Simulation summary

## NiAs-type CrSe (P6₃/mmc, #194)
r2SCAN results
E_hull: 38 meV per atom
cohesive energy (E_coh): 3.69 eV per atom
electronic density of states at the Fermi level N(EF): 0.32 per eV per atom
bare Sommerfeld coefficient: 1.50 mJ/(mol K²)
density: 5.65 g/cm³
observed: density = 6.1 g/cm³ (hexagonal, 298 K)

## orthorhombic NbCuSi (Pnma, #62)
r2SCAN results
E_hull: 23 meV per atom
cohesive energy (E_coh): 5.50 eV per atom
electronic density of states at the Fermi level N(EF): 0.11 per eV per atom
bare Sommerfeld coefficient: 0.81 mJ/(mol K²)
density: 7.33 g/cm³

## orthorhombic YZn₄Si₂ (Cmmm, #65)
r2SCAN results
E_hull: 91 meV per atom
cohesive energy (E_coh): 3.02 eV per atom
electronic density of states at the Fermi level N(EF): 0.25 per eV per atom
bare Sommerfeld coefficient: 4.06 mJ/(mol K²)
density: 5.88 g/cm³

## TiRhIn5 (P4/mmm)
r2SCAN results
E_hull: 74 meV per atom
cohesive energy (E_coh): 3.43 eV per atom
electronic density of states at the Fermi level N(EF): 0.49 per eV per atom
bare Sommerfeld coefficient: 8.12 mJ/(mol K²)
density: 8.20 g/cm³

## Pt2CuSi4 (R-3m)
r2SCAN results
E_hull: 77 meV per atom
cohesive energy (E_coh): 5.18 eV per atom
electronic density of states at the Fermi level N(EF): 0.32 per eV per atom
bare Sommerfeld coefficient: 5.32 mJ/(mol K²)
density: 8.66 g/cm³
formation energy with SOC: -0.332 eV per atom

## monoclinic Ni₃S₄ (C2/m, #12)
r2SCAN results
E_hull: 82 meV per atom
cohesive energy (E_coh): 4.08 eV per atom
electronic density of states at the Fermi level N(EF): 0.49 per eV per atom
bare Sommerfeld coefficient: 8.05 mJ/(mol K²)
density: 4.90 g/cm³
observed: Ni3S4 (Fd-3m): density = 4.7 g/cm³

## orthorhombic ordered CeTe₀.₅Se₁.₅ (Pma2, #28)
r2SCAN+rVV10 results
E_hull: 35 meV per atom
cohesive energy (E_coh): 5.04 eV per atom
electronic density of states at the Fermi level N(EF): 0.07 per eV per atom
bare Sommerfeld coefficient: 0.51 mJ/(mol K²)
density: 6.72 g/cm³
formation energy with SOC: -1.821 eV per atom

## orthorhombic Ta₂Mo (Cmcm, #63)
r2SCAN results
E_hull: 5 meV per atom
cohesive energy (E_coh): 7.33 eV per atom
electronic density of states at the Fermi level N(EF): 0.76 per eV per atom
bare Sommerfeld coefficient: 5.37 mJ/(mol K²)
density: 14.81 g/cm³
formation energy with SOC: -0.158 eV per atom

## SrRu2Ge2 (Fddd)
r2SCAN results
E_hull: 0.0 meV per atom
cohesive energy (E_coh): 4.98 eV per atom
electronic density of states at the Fermi level N(EF): 0.20 per eV per atom
bare Sommerfeld coefficient: 2.40 mJ/(mol K²)
density: 7.05 g/cm³

## orthorhombic DyNiO₃
r2SCAN+U results
E_hull: 0.0 meV per atom
electronic density of states at the Fermi level N(EF): 0.12 per eV per atom
bare Sommerfeld coefficient: 1.45 mJ/(mol K²)
density: 8.46 g/cm³
net magnetic moment excluding 4f moments: 1 μB per formula unit

## trigonal AgZnGa (P3m1, #156)
r2SCAN results
E_hull: 70 meV per atom
cohesive energy (E_coh): 2.36 eV per atom
electronic density of states at the Fermi level N(EF): 0.30 per eV per atom
bare Sommerfeld coefficient: 2.10 mJ/(mol K²)
density: 8.28 g/cm³

## orthorhombic Sr₂RhPtIn₄ (Amm2, #38)
r2SCAN results
E_hull: 0.0 meV per atom
cohesive energy (E_coh): 3.74 eV per atom
electronic density of states at the Fermi level N(EF): 0.42 per eV per atom
bare Sommerfeld coefficient: 8.00 mJ/(mol K²)
density: 7.94 g/cm³
formation energy with SOC: -0.696 eV per atom

## orthorhombic Ca₃Cu₄Si₄ (Immm, #71)
r2SCAN results
E_hull: 6 meV per atom
cohesive energy (E_coh): 4.12 eV per atom
electronic density of states at the Fermi level N(EF): 0.38 per eV per atom
bare Sommerfeld coefficient: 10.0 mJ/(mol K²)
density: 4.06 g/cm³

## monoclinic SrPdZn₁₁ (C2/m, #12)
r2SCAN results
E_hull: 68 meV per atom
cohesive energy (E_coh): 1.92 eV per atom
electronic density of states at the Fermi level N(EF): 0.36 per eV per atom
bare Sommerfeld coefficient: 11.2 mJ/(mol K²)
density: 7.30 g/cm³

## monoclinic Sc₃MgN (Pm, #6)
r2SCAN results
E_hull: 74 meV per atom
cohesive energy (E_coh): 4.54 eV per atom
electronic density of states at the Fermi level N(EF): 0.64 per eV per atom
bare Sommerfeld coefficient: 7.50 mJ/(mol K²)
density: 3.01 g/cm³

## Fe2NbGa (P4/mmm)
r2SCAN results
E_hull: 131 meV per atom
cohesive energy (E_coh): 4.75 eV per atom
electronic density of states at the Fermi level N(EF): 0.35 per eV per atom
bare Sommerfeld coefficient: 3.32 mJ/(mol K²)
density: 8.35 g/cm³

## monoclinic VRh₂Pt₆ (C2/m, #12)
r2SCAN results
E_hull: 41 meV per atom
cohesive energy (E_coh): 5.77 eV per atom
electronic density of states at the Fermi level N(EF): 1.01 per eV per atom
bare Sommerfeld coefficient: 21.51 mJ/(mol K²)
density: 17.94 g/cm³
formation energy with SOC: -0.253 eV per atom

## orthorhombic Ta₂V₃B₆ (Cmmm, #65)
r2SCAN results
E_hull: 51 meV per atom
cohesive energy (E_coh): 6.93 eV per atom
electronic density of states at the Fermi level N(EF): 0.33 per eV per atom
bare Sommerfeld coefficient: 8.5 mJ/(mol K²)
density: 9.18 g/cm³
formation energy with SOC: -0.831 eV per atom

## rhombohedral ZrSnS₂ (R3̄m, #166)
r2SCAN results
E_hull: 114 meV per atom
cohesive energy (E_coh): 4.95 eV per atom
electronic density of states at the Fermi level N(EF): 0.50 per eV per atom
bare Sommerfeld coefficient: 4.68 mJ/(mol K²)
density: 4.72 g/cm³
formation energy with SOC: -1.228 eV per atom

## orthorhombic Sc₃Ni₂Ga₇ (Cmmm, #65)
r2SCAN results
E_hull: 52 meV per atom
cohesive energy (E_coh): 4.02 eV per atom
electronic density of states at the Fermi level N(EF): 0.45 per eV per atom
bare Sommerfeld coefficient: 12.6 mJ/(mol K²)
density: 6.18 g/cm³

## tetragonal ordered Ag₃In₀.₂Ga₀.₈ (P4/mmm, #123)
r2SCAN results
E_hull: 36 meV per atom
cohesive energy (E_coh): 2.83 eV per atom
electronic density of states at the Fermi level N(EF): 0.29 per eV per atom
bare Sommerfeld coefficient: 2.72 mJ/(mol K²)
density: 9.70 g/cm³

## Ca2Cu (C2/m)
r2SCAN results
E_hull: 29 meV per atom
cohesive energy (E_coh): 2.74 eV per atom
electronic density of states at the Fermi level N(EF): 0.73 per eV per atom
bare Sommerfeld coefficient: 5.19 mJ/(mol K²)
density: 2.66 g/cm³

## orthorhombic CoPd (Cmmm, #65)
r2SCAN results
E_hull: 75 meV per atom
cohesive energy (E_coh): 4.36 eV per atom
electronic density of states at the Fermi level N(EF): 0.93 per eV per atom
bare Sommerfeld coefficient: 4.38 mJ/(mol K²)
density: 10.4 g/cm³

## monoclinic Ta₂V₄Co₃C₃ (C2/c, #15)
r2SCAN results
E_hull: 54 meV per atom
cohesive energy (E_coh): 6.38 eV per atom
electronic density of states at the Fermi level N(EF): 0.53 per eV per atom
bare Sommerfeld coefficient: 14.9 mJ/(mol K²)
density: 9.46 g/cm³
formation energy with SOC: -0.406 eV per atom